DFT results

MACE-MPA-0 (machine-learned potential) run on Ti2RhCu [#123] finished: unit-cell volume = 58.78 Å³, number of formula units Z = 1
DFT (r2SCAN) run on Y5MgZn6 [#71] finished: unit-cell volume = 523.0 Å³, number of formula units Z = 2
r2SCAN+rVV10 run on Cs2BeI4 [#62] finished: unit-cell volume = 1196 Å³, number of formula units Z = 4, volume per atom = 42.70 Å³
DFT (r2SCAN) run on Ta2WGe6 [#21] finished: unit-cell volume = 282.8 Å³, number of atoms in the cell = 18
hybrid DFT (HSE06) run on SrTiTeO6 [#149] finished: unit-cell volume (Z = 1) = 124.9 Å³
hybrid DFT (HSE06) run on V2Tl [I4/mmm] finished: unit-cell volume = 96.30 Å³, number of formula units Z = 2
DFT (r2SCAN) run on HfZr2Al [#123] finished: unit-cell volume (4 atoms) = 82.80 Å³, volume per atom = 20.70 Å³
PET-OMat-S (machine-learned potential) run on LaY3O6 [#8] finished: unit-cell volume = 291.6 Å³, number of formula units Z = 2
PET-MAD-S 1.6 (machine-learned potential) run on HgZn4S5 [#160] finished: unit-cell volume (hexagonal axes) = 622.7 Å³, number of formula units Z = 3, volume per atom = 20.76 Å³
Stillinger-Weber (force field) run on Cd6TeS4Se [#8] finished: unit-cell volume = 640.6 Å³, number of atoms in the cell = 24
rVV10 run on BaSI [#71] finished: unit-cell volume (12 atoms) = 467.8 Å³
DFT-PBEsol run on ScSnIO6 [#149] finished: unit-cell volume (Z = 1) = 111.0 Å³
hybrid DFT (HSE06) run on AlHTe [#58] finished: unit-cell volume (12 atoms) = 294.7 Å³, volume per atom = 24.56 Å³
SCAN+rVV10 run on Cs4KH5 [#166] finished: unit-cell volume (hexagonal axes) = 878.0 Å³, number of formula units Z = 3
PET-MAD-S 1.6 (machine-learned potential) run on B2 ScAg finished: unit-cell volume (Z = 1) = 40.09 Å³
DFT (r2SCAN) run on BaSrIn2I6 [R3] finished: unit-cell volume (hexagonal axes) = 1495 Å³, number of atoms in the cell = 30, volume per atom = 49.84 Å³
AM05 run on Ge2ZrSnO6 [#123] finished: unit-cell volume = 134.5 Å³, number of atoms in the cell = 10
optB88-vdW run on RuMo [P-6m2] finished: unit-cell volume (2 atoms) = 29.84 Å³
DFT-PBE run on Mn3Al [#225] (remark: not the ground state) finished: unit-cell volume = 186.3 Å³, number of formula units Z = 4
DFT-PBE run on Na2MnVO4 [#7] finished: unit-cell volume = 229.0 Å³, number of formula units Z = 2
r2SCAN+rVV10 run on Cd2GaSbS2 [#36] finished: unit-cell volume (Z = 4) = 625.9 Å³
DFT (r2SCAN) run on potassium tetraperoxotantalate (K3Ta(O2)4) [#121] finished: unit-cell volume (24 atoms) = 360.0 Å³
DFT-PBEsol run on AgTl2GaF6 [#164] finished: unit-cell volume = 184.5 Å³, number of formula units Z = 1, volume per atom = 18.45 Å³
DFT (r2SCAN) run on PbMg3Ti4O12 [R-3] finished: unit-cell volume (hexagonal axes) = 1423 Å³, number of formula units Z = 6